Computed values

DFT (PBE) run on Hf2Ba2Se3Te3 [P-6m2] finished: unit cell volume = 323.6 Å³, number of formula units Z = 1
vdW-DF3-opt2 run on Al4Hf5 [P6_3/mcm] finished: volume of the conventional unit cell = 343.6 Å³, number of formula units Z = 2, volume per atom = 19.09 Å³
DFT (PBEsol) run on ordered Mo0.5W0.5SiC2 [P3m1] finished: unit cell volume (8 atoms) = 90.98 Å³
r2SCAN meta-GGA run on SrOsO3 [Pnma] finished: unit cell volume (20 atoms) = 246.8 Å³, volume per atom = 12.34 Å³
r2SCAN meta-GGA run on Ca2Rh2Zn3Ga [Cm] finished: conventional cell volume (Z = 2) = 299.2 Å³
r2SCAN meta-GGA run on Fe2Ta3Si3 [Cmcm] finished: conventional cell volume (Z = 4) = 438.7 Å³
r²SCAN+U run on wolframite-type magnesium molybdate finished: volume of the conventional unit cell (Z = 2) = 130.6 Å³
r2SCAN meta-GGA run on Al5P3BiSb [R3m] finished: unit cell volume (hexagonal axes) = 727.7 Å³, number of atoms in the cell = 30, volume per atom = 24.26 Å³
r²SCAN+rVV10 run on yttrium tantalate [P2_1] finished: unit-cell volume (12 atoms) = 140.7 Å³
MACE-MPA-0 (machine-learned potential) run on Al3BAs3Sb [P3m1] finished: unit cell volume = 180.3 Å³, number of atoms in the cell = 8
BEEF-vdW run on SrPdH2 [R-3m] finished: cell volume V (hexagonal axes, Z = 3) = 217.6 Å³, volume per atom = 18.13 Å³
DFT-LDA run on Zn3PdN [Pm-3m] finished: unit cell volume (Z = 1) = 62.84 Å³, volume per atom = 12.57 Å³